Computed values

According to r2SCAN+rVV10, As2Se3Si3 (P2/c) has a volume of the unit cell (16 atoms) of 396.3 Å³ and a volume per atom of 24.77 Å³. According to SevenNet-0 (machine-learned potential), Ga2AlSb3 (P3m1) has a unit cell volume of 181.0 Å³, a number of atoms in the cell of 6 and a volume per atom of 30.17 Å³. At the r2SCAN+rVV10 level, Pr3RhTe4 (I-42d) shows a cell volume of 916.2 Å³ and a number of atoms in the cell of 32. At the HSE06 hybrid DFT level, LaAgSb2 (P4/nmm) shows a unit cell volume (8 atoms) of 212.5 Å³ and a volume per atom of 26.56 Å³. At the GGA-PBEsol level, Si2TiZr (Amm2) shows a unit-cell volume of 127.9 Å³ and a number of formula units Z of 2. At the r2SCAN meta-GGA level, α-NiS (P63/mmc) shows a unit cell volume of 52.63 Å³ and a number of formula units Z of 2. According to r2SCAN meta-GGA, elemental silicon (Si) has a unit cell volume (8 atoms) of 161.4 Å³. According to r2SCAN meta-GGA, AgO8S2Y (R-3) has a volume of the unit cell (hexagonal axes, Z = 3) of 464.8 Å³. At the PET-OMAD-S (machine-learned potential) level, D022 zirconium trialuminide (I4/mmm) shows a unit-cell volume of 138.2 Å³ and a number of atoms in the cell of 8. At the PET-OMat-S (machine-learned potential) level, Hg-1223 (Ba2Ca2Cu3HgO8) shows a volume of the conventional unit cell (Z = 1) of 246.6 Å³. At the r2SCANh level, F6FeMn (C2/c) shows a cell volume V (64 atoms) of 802.6 Å³ and a volume per atom of 12.54 Å³. According to GGA-PBEsol, InNp2Rh2 (P4/mbm) has a volume of the conventional unit cell (10 atoms) of 198.5 Å³. At the PET-OMAD-S+D3(BJ) (machine-learned potential) level, wurtzite BeTe (P63mc) shows a unit cell volume (Z = 2) of 85.20 Å³. According to GGA-PBEsol, MnFe4Ge3 (Im-3m) has a unit cell volume of 180.3 Å³ and a number of formula units Z of 2. According to rev-vdW-DF2, Al2Ga3Ti3 (Pmmm) has a conventional cell volume of 126.3 Å³, a number of formula units Z of 1 and a volume per atom of 15.79 Å³. According to SevenNet-l3i5 (machine-learned potential), ordered HfGe0.5Si0.5O4 (I-4m2) has a unit cell volume (24 atoms) of 273.8 Å³. At the r2SCAN+SOC level, AgAu2La (I4/mmm) shows a cell volume V (8 atoms) of 179.9 Å³ and a volume per atom of 22.49 Å³. According to TPSS, BaIn2Mg (Fm-3m) has a unit cell volume of 470.6 Å³, a number of atoms in the cell of 16 and a volume per atom of 29.41 Å³. At the HSE06 hybrid DFT level, Cd3Hg2MgSe6 (P3m1) shows a volume of the unit cell (Z = 1) of 344.9 Å³ and a volume per atom of 28.74 Å³. At the PET-OMAD-S (machine-learned potential) level, Pb3Sn2Te6Zn (Amm2) shows a unit cell volume of 745.4 Å³ and a number of formula units Z of 2. According to r2SCAN+D3(BJ), AsS4Y (P-1) has a unit cell volume of 292.5 Å³ and a number of atoms in the cell of 12. According to r2SCAN meta-GGA, C5CaThY2 (P2/m) has a unit cell volume (Z = 2) of 302.4 Å³. According to r2SCAN meta-GGA, AlIn3Y3 (C2/m) has a unit cell volume (Z = 4) of 731.1 Å³ and a volume per atom of 26.11 Å³. At the GGA-PBEsol level, B2 PdSc shows a unit cell volume of 34.87 Å³ and a number of formula units Z of 1.